Calculated properties

Within G₀W₀@r2SCAN (with r2SCAN's spin-orbit coupling added), Pb₂Si₂O₇ (C2) is found to have a calculated lowest direct energy gap at the G0W0 level including spin–orbit interaction of 3.43 eV and a calculated G₀W₀+SOC gap difference E_g(direct) − E_g(fundamental) of 0.64 eV.

MoBa₂O₅ (P1) was studied in G₀W₀@r2SCAN (with r2SCAN's spin-orbit coupling added), where its calculated lowest direct energy gap at the G0W0 level including spin–orbit interaction equals 5.19 eV and its calculated G₀W₀+SOC gap difference E_g(direct) − E_g(fundamental) equals 0.09 eV.

Within G₀W₀@r2SCAN (with r2SCAN's spin-orbit coupling added), AgTaS3 (P-1) is found to have a calculated lowest direct energy gap at the G0W0 level including spin–orbit interaction of 1.67 eV and a calculated G₀W₀+SOC gap difference E_g(direct) − E_g(fundamental) of 0.38 eV.